corundum-type vanadium sesquioxide by PBEsol (remark: doubtful) → unit cell volume (hexagonal axes) 281.9 Å³, number of atoms in the cell 30, volume per atom 9.396 Å³